{"compound": "RbRa₂IrO₆", "space_group": "No. 14", "method": "DFT (r2SCAN)", "magnetic moment [μB per formula unit]": 0.00}